| Compound | Space group | Case | Functional | Result |
|---|---|---|---|---|
| Ba3IrO6 | P4/mnc | 193Ir Mössbauer spectrum | r²SCAN | Ir Mössbauer isomer shift with respect to iridium metal 1.01 mm/s |
| ScPd5 intermetallic | No. 65 | - | r²SCAN | unscreened Drude plasma frequency ħω_p 4.68 eV; minimum principal-axis bare plasma energy ħω_p,min 4.32 eV; lowest plasmon energy 8.74 eV; solar absorptance of an opaque sample 39 %; visible transmittance T_vis at a film thickness of 10 nm 21 %; width of the photon-energy range with hyperbolic dispersion 0.00 eV |